DFT results

Zr5Sn3Si [P63/mcm], (11-22) surface
functional: r2SCAN meta-GGA
electron work function: 3.99 eV

intermetallic Ba$_3$Sn$_2$(105) [P4$_3$2$_1$2], outermost layer BaSn, subsurface Ba$_2$Sn
functional: r2SCAN meta-GGA
electron work function: 2.77 eV

HfZr3Ru4 [R-3m], (10-11) surface, ending in Ru over Zr, Ru and Hf
functional: r2SCAN meta-GGA
electron work function: 3.51 eV

Ir(331)
functional: r2SCAN meta-GGA
electron work function: 5.08 eV
observed: Ir (Fm-3m): work function 5.3 eV (polycrystal, Richardson value with fitted prefactor, thermionic emission)